Calculated properties

## Sr-Zn-Ga compound Sr3ZnGa (space group Cmcm, No. 63)
r2SCAN+rVV10 results
mean ε2 of the transitions between bands from 800 to 2500 nm: 36.2
mean absorption of a small sphere in water from 700 to 1350 nm: 6.7 μm² per μm³
mean absorption of a small sphere in water from 400 to 700 nm: 35.9 μm² per μm³